Calculated properties

At the PBEsol level, C8Si5Ti3 in P3m1 shows a calculated minimum direct energy gap of 1.096 eV.

At the r²SCAN+rVV10 level, a cubic barium zirconate (100)/cubic indium arsenide (110) stack, coincidence cell 2 shows a W_sep of 0.645 J/m^2, a shortest interfacial contact distance of 2.22 angstrom and an interface dipole of -0.429 eV.

At the r²SCAN+rVV10 level, C22H24CuN14O6 in P-1 shows an energy above the ground-state hull of 224 meV atom⁻¹, a cohesive energy of 4.88 eV per atom and a theoretical density of 1.69 g/cm^3.

At the r²SCAN+rVV10 level, Sb2Te5 in C2/m (remark: without LO-TO splitting) shows an ω_max(Γ) of 185 cm^-1.

At the r²SCAN+U level, strontium tin molybdenum oxide (Sr3Sn2MoO9) in C2/m (remark: has imaginary modes; without LO-TO splitting) shows an ω_max(Γ) of 831 cm^-1.

At the r²SCAN+rVV10 level, indium sulfide iodide in P2_1/c shows an abs(CQ) for S of 13.6 MHz, a highest ν_NQR(S) of 7.11 MHz, a principal EFG component Vzz at the I site of 44.5 ×10²¹ V/m², an electric field gradient asymmetry η at the iodine nucleus of 0.47, an abs(CQ) for I of 741 MHz and a highest ν_NQR(I) of 214 MHz.

According to r2SCAN, ordered HgSe0.8Te0.2 in R3m (+2.4% uniaxial deformation along [0001], cell otherwise fixed) has a min. optical phonon freq. at Γ (imag. as negative) of 16.42 cm^-1.

According to HSE06, an O_i center in glassy SiO2 (averaged over sites) (remark: this method failed its lab check; a learned potential made the glass; HSE06 spreads holes too much in silica) has a transition level (2-/0) above Ev of 4.37 eV and a transition level (2-/0) below Ec of 3.12 eV.

According to r²SCAN+rVV10, Ni2N in P4/mmm has a r2SCAN+rVV10 work of adhesion Wad with Zn(0001) of 1.86 J/m^2.

At the r2SCAN level, Y2ZrO5 in Pnma shows an average on-site force constant of Y of 235 N/m, an average on-site force constant of Zr of 359 N/m and an average on-site force constant of O of 184 N/m.

According to r2SCAN, manganese zinc tin nitride (Mn6ZnSnN2) in P4/mmm (uniaxial [100] strain of +2%) has a unit-cell edge length c of 8.039 angstrom, a theoretical density of 6.809 g/cm^3, a mean nearest-neighbour distance of 2.172 angstrom, a shortest N–neighbor distance in the first coordination shell of 1.980 angstrom, a d_max from N to its first coordination shell of 2.054 angstrom and a ⟨ε⊥⟩ of -0.470 %.

At the r2SCAN level, scandium titanium phosphide (Sc2TiP3) in C2/m shows a small-sphere absorption in water over the 400–700 nm range of 13 μm²/μm³ and a small-sphere absorption in water over the 700–1350 nm range of 8.4 μm²/μm³.

According to r2SCAN, bismuth tantalum oxide (BiTa3O9) in P2_1/m has a volume of 12.9 Å3/atom.

According to r2SCAN, V2Ru5Rh intermetallic in I4/mmm has a density of states at the Fermi level of 1.01 per eV per atom.

At the r²SCAN+rVV10 shifted to the HSE06 gap level, rubidium scandium plutonium chloride (RbScPuCl6) in P-31c shows an index of refraction at 589 nm for light polarized perpendicular to the c-axis of 0.16 and a RI at 589 nm (along c) of 1.75.

According to r2SCAN, AsF3O4Sn3 in R3 has a number of 5s electrons per tin atom in filled states of 1.7, a tin 5s band centre (filled states only, valence band top at zero) of -3.14 eV, a number of 5p electrons per tin atom in filled states of 1.0, a tin 5p band centre (filled states only, valence band top at zero) of -2.85 eV, a number of 4s electrons per arsenic atom in filled states of 0.5 and an arsenic 4s band centre (filled states only, valence band top at zero) of -9.19 eV.

At the r2SCAN level, ScNb2O6 in P21/c shows a theoretical density of 5.08 g/cm^3, an energy relative to competing phases of 46 meV atom⁻¹, a cohesive energy of 6.90 eV per atom and a density of states at the Fermi level of 0.33 per eV per atom.

At the r²SCAN+D3(BJ) level, MoSe3TeW in P3m1 (remark: without LO-TO splitting) shows an ω_max(Γ) of 330 cm^-1.

According to HSE06, θ-Al2Cu has a DOS near EF (about ±0.4 eV) of 0.290 states/eV per atom.

According to r2SCAN, Ga2AlP3 in I-4m2 (at 1.5 GPa) has a volume of 20.0 Å3/atom.

At the LDA level, ordered CoGa0.75Al0.25 in P4/mmm shows a DOS near EF (about ±0.2 eV) of 0.685 states/eV per atom.

According to r2SCAN, a (001) slab of strontium nickel silicide (SrNi2Si2) in Cmcm (a half-occupied layer of Sr termination above Si) has a surface energy γ of 1.00 J/m^2.

According to r2SCAN, ordered Rb0.75Na0.25Si in P2_1/c has an energy above the ground-state hull of 0.0 meV atom⁻¹, a cohesive energy of 2.87 eV per atom and a theoretical density of 2.44 g/cm^3.

At the r²SCAN+U level, InMoO4 in P-3m1 shows a maximum polar LO phonon wavenumber of 971 cm^-1.

At the r²SCAN+U+rVV10 level, Br2Cl4CoK2 in C2/m shows an imaginary part of the interband dielectric function at 3 eV of 3.6 and an imaginary part of the interband dielectric function at 5 eV of 1.2.

At the r2SCAN level, Mg4In3Bi intermetallic in Pmma shows a number of 5s electrons per indium atom in filled states of 1.6, a band center ε_5s − EF of occupied In states of -5.29 eV, a number of 5p electrons per indium atom in filled states of 2.7, a band center ε_5p − EF of occupied In states of -2.96 eV, a number of 6s electrons per bismuth atom in filled states of 1.9 and a band center ε_6s − EF of occupied Bi states of -11.17 eV.

At the r²SCAN+rVV10 with HSE06 band edges level, molybdenum sulfide selenide/molybdenum diselenide bilayer shows a CBM of MoSeS relative to MoSe2 of -0.497 eV.

At the r²SCAN+rVV10 and PBEsol level, potassium gadolinium telluride (KGdTe2) in R-3m shows a strongest IR peak position of 115 cm^-1, an integrated IR intensity (strongest peak) of 435 km/mol, a total IR intensity of 647 km/mol and a maximum polar LO phonon wavenumber of 167 cm^-1.

According to DD-RSH-CAM, interstitial O in Cd2BeO3 in Cmc21 has a double donor level (+/2+) above Ev of 0.36 eV, a double donor level (+/2+) below Ec of 2.74 eV, a donor level (0/+) above Ev of 1.32 eV and a donor ionization energy (0/+) of 1.78 eV.

At the r²SCAN+rVV10 level, a (001) slab of copper(II) thiocyanate in P-1 (S termination above C, from the bulk band edges) shows a surface electron affinity (EA) of 5.39 eV.

At the rev-vdW-DF2 level, HfTi4N in P-1 shows a DOS near EF (about ±0.4 eV) of 0.956 states/eV per atom.

At the r2SCAN level, Au2BiK4P in Amm2 (uniaxial [100] strain of +1%) shows a conduction-band effective mass of 0.40 m0.